Computed values

Crystal & Space group & Theory & Remark & Total magnetic moment per formula unit [μB] \\
\hline
Hf$_4$CdGa$_{10}$Al & P4mm & r2SCAN+rVV10 & - & 0.00 \\
CuCo$_2$ & C2/m & GGA-PBEsol & another spin order may be lower & 3.12 \\
TaW2 & Fd-3m & GGA-PBE & - & 0.00 \\
Li4UZrN4 & P-3m1 & r²SCAN & - & 2.0 \\
WAl6 & Cmcm & r2SCAN+rVV10 & - & 0.00 \\
NiIn$_2$S$_4$ & C2/m & r2SCAN+rVV10 & - & 0.00 \\
RbLa$_2$Mn$_2$O$_7$ & I4/mmm & r2SCAN+U & the magnetic order is undecided & 7.00 \\
YZr$_2$N$_3$ & I4/mmm & r2SCAN+rVV10 & - & 0.00 \\
VSn$_3$Se$_5$Te$_3$ & P3m1 & r2SCAN+rVV10 & another spin order may be lower & 1.24 \\
PdTlPb & Fmmm & r²SCAN & - & 0.00 \\
MnPt$_4$ & I4/m & r²SCAN & - & 0.00 \\
Ba$_4$ZnGa & P4/mmm & r2SCAN+rVV10 & - & 0.2 \\